{"compound": "MnCo2Bi3S6", "space_group": "C2/m, no. 12", "method": "HISS", "remark": "another spin order may be lower", "net moment m per formula unit [μ_B]": 4.20}